First-principles data

r2SCAN gives Be3K2Se4 [P2/c] a unit cell volume (Z = 2) of 392.2 Å³.